First-principles data

DFT (r2SCAN) run on Cu3Pd13S7 (#160) finished: volume of the unit cell (hexagonal axes, Z = 3) = 1062 Å³
r2SCAN+D3(BJ) run on ZnTiO3 (zinc metatitanate) (#36) finished: volume of the unit cell = 208.6 Å³, number of atoms in the cell = 20, volume per atom = 10.43 Å³
hybrid DFT (HSE06) run on Ti2RhPtGe2 (#187) finished: volume of the unit cell = 89.06 Å³, number of atoms in the cell = 6
DFT-PBEsol run on KTaO3 (Pm-3m) finished: volume of the unit cell = 63.30 Å³, number of formula units Z = 1, volume per atom = 12.66 Å³
r2SCAN+rVV10 run on K3Ca2F7 (#139) finished: volume of the unit cell (24 atoms) = 421.7 Å³
DFT (r2SCAN) run on InAl2P3 (#9) finished: volume of the unit cell = 530.2 Å³, number of atoms in the cell = 24
PET-OMAD-S (machine-learned potential) run on Ga3BP4 (#115) finished: volume of the unit cell (8 atoms) = 141.3 Å³
Hartree-Fock+SOC run on SnSi3 (#44) finished: volume of the unit cell = 387.6 Å³, number of formula units Z = 4
DFT-PBEsol run on SrSnHf2O6 (#123) (remark: doubtful) finished: volume of the unit cell = 139.2 Å³, number of atoms in the cell = 10, volume per atom = 13.92 Å³
DFT (r2SCAN) run on Zr (zirconium) (#140) finished: volume of the unit cell (12 atoms) = 289.1 Å³
DFT-PBEsol run on MoPd3 (#166) finished: volume of the unit cell (hexagonal axes) = 175.8 Å³, number of atoms in the cell = 12, volume per atom = 14.65 Å³
PET-OMat-S (machine-learned potential) run on Lu2CoAl8 (#123) finished: volume of the unit cell = 192.1 Å³, number of formula units Z = 1, volume per atom = 17.46 Å³
PET-OMat-S (machine-learned potential) run on TmNiAs (#216) finished: volume of the unit cell (Z = 4) = 219.7 Å³
vdW-DF3-opt1 run on CaHfIrAl (F-43m) finished: volume of the unit cell = 282.7 Å³, number of formula units Z = 4
DFT (r2SCAN) run on InGa3P4 (#156) finished: volume of the unit cell = 172.7 Å³, number of formula units Z = 1
vdW-DF-cx run on Hf2ZrS6 (R-3) finished: volume of the unit cell (hexagonal axes, Z = 3) = 580.9 Å³, volume per atom = 21.51 Å³